DFT results

AlGeSbO$_{6}$ (P4$_{2}$nm) by r2SCAN+rVV10 → unit cell volume (Z = 2) 176.6 Å³, volume per atom 9.810 Å³
Pt2AgCu5 (I4/mmm) by DFT-r2SCAN → unit cell volume 211.5 Å³, number of atoms in the cell 16, volume per atom 13.22 Å³
SnBi$_{2}$As$_{3}$ (I4/mmm) by r2SCAN+rVV10 → unit cell volume (Z = 2) 306.8 Å³
K$_{6}$Na$_{6}$WO$_{6}$ (R$\bar{3}$) by DFT-r2SCAN → unit cell volume (hexagonal axes) 1430 Å³, number of atoms in the cell 57